r2SCAN meta-GGA run on (110)-oriented AgCuLaY surface (P4mm, no. 99), 10.0 Å slab finished: E_vac − EF = 2.96 eV
r2SCAN+D3(BJ) run on HfTe4Ti (P2/m, no. 10), 2D sheet, 2-layer slab finished: E_vac − EF = 4.95 eV
HSE06 hybrid DFT run on (110)-oriented Se4Ti3 surface (C2/m, no. 12), 13.3 Å slab finished: E_vac − EF = 4.52 eV
DFT (PBEsol) run on (201)-oriented AlNb6Sn surface (Pm-3, no. 200) finished: E_vac − EF = 4.10 eV